Simulation summary

formula  symmetry  functional  distance to the next valence band of its spin [eV]
nickel hafnium fluoride NiHfF6  Fm-3m  r2SCAN+U  0.00